crystal & space group & system & theory & remark & result \\
\hline
Fm-3m Ag(100) on Pm-3m Mg3NF3(100) & - & - & r2SCAN+rVV10 & this method failed a lab check: work of separation & work of separation 1.05 J/m² \\
HgZnSe2 & Ima2 & - & Stillinger-Weber (force field) & - & energy relative to the R3m order -3.390 meV/atom \\
cobalt digermanide (CoGe$_{2}$) & Pnnm, #58 & on the lattice of IrGe2 & PBEsol+DMFT & - & largest lasting moment of a d shell in the paramagnet 0.266 μB; largest instantaneous moment of a d shell 1.373 μB; mass enhancement of the quasiparticles 1.411 \\
CaAgZnGa$_{2}$ & I-4m2, #119 & - & r2SCAN & - & shear modulus 26.4 GPa; Young's modulus 70.0 GPa; Poisson ratio 0.33; density 5.95 g/cm³; hydrostatic bulk modulus 66.4 GPa; universal anisotropy index 0.23 \\